tetragonal BInN2 in I-42d
functional: MS1
unit cell volume (16 atoms): 154.5 Å³

Mg2Zn3SSe4 in P1
functional: PET-MAD-S 1.6 (machine-learned potential)
unit cell volume: 234.0 Å³
number of formula units Z: 1
volume per atom: 23.40 Å³

rhombohedral Al2O6SrTi in R32
functional: PBEsol
unit cell volume (hexagonal axes, 30 atoms): 299.3 Å³
volume per atom: 9.976 Å³

magnetoplumbite-type Ga12O19Pb
functional: r2SCAN
unit cell volume (64 atoms): 665.0 Å³